Calculated properties

r2SCAN meta-GGA predicts that Rb<sub>2</sub>PbBe<sub>2</sub>F<sub>8</sub> (R-3m, #166) has an energy offset between the first and second valence bands of 0.64 eV.
r2SCAN meta-GGA predicts that La<sub>2</sub>AgAu<sub>4</sub>Ge<sub>3</sub> (P-4m2, #115) has a Bader volume averaged over La sites of 22.6 Å3, a Bader volume averaged over Ag sites of 19.0 Å3, a Bader volume averaged over Au sites of 23.7 Å3 and a Bader volume averaged over Ge sites of 18.2 Å3.
r2SCAN meta-GGA predicts that SrTm<sub>7</sub>Ta<sub>8</sub>C<sub>16</sub> (P-1, #2) has a ΔE<sub>f</sub> of -0.61 eV/atom.
r²SCAN+rVV10 with HSE06 band edges predicts that CuInSe<sub>2</sub>(101) [I-42d] with a Zn<sub>2</sub>PN<sub>3</sub>(100) [Cmc2<sub>1</sub>] overlayer has a VBM of Zn<sub>2</sub>PN<sub>3</sub> relative to CuInSe<sub>2</sub> of -0.754 eV and a CBM of Zn<sub>2</sub>PN<sub>3</sub> relative to CuInSe<sub>2</sub> of 2.72 eV.
r2SCAN meta-GGA gives ScTi<sub>2</sub>Ni<sub>3</sub> (P4/mmm, #123) a ΔE<sub>f</sub> of -0.40 eV/atom.
r2SCAN meta-GGA predicts that YAg<sub>2</sub>Zn<sub>2</sub> (I4/mmm, #139) has a Bader volume averaged over Y sites of 17.3 Å3, a Bader volume averaged over Ag sites of 21.1 Å3 and a Bader volume averaged over Zn sites of 18.2 Å3.
r2SCAN meta-GGA predicts that PdAg<sub>7</sub> (Fm-3m, #225) has a phonon energy at 50% accumulation of the 77 K electrical resistivity of 13 meV.
r²SCAN+rVV10 gives Rh(111) on SiO2(0001) (quartz structure) (remark: this method failed a lab check: a work of adhesion's change between two substrates) an interfacial cleavage energy of 0.38 J m-2, an interfacial work of adhesion (bounded above by 2γ of the metal) of 0.38 J m-2 and a wetting angle of 149 deg.
DFT-LDA gives 2H-SrNiO<sub>3</sub> ([1-100] axis strained uniaxially by -3%) a calculated E<sub>g</sub>^dir of 1.244 eV.
PBEsol on HSE06 bands with spin–orbit coupling predicts that electrons in wurtzite CdTe (P63mc) has a conductivity effective mass m*<sub>a</sub> (300 K) of 0.11 m₀ and a conductivity effective mass along the c axis at 300 K of 0.099 m₀.
HSEsol gives Hf2N2Te (P42/mmc) a magnetic moment per atom of 0.00 Bohr magnetons per atom.
r2SCAN meta-GGA predicts that NiPd<sub>2</sub>Ag<sub>2</sub> (R-3m, #166) has a mean atomic volume of 15.1 Å³/atom.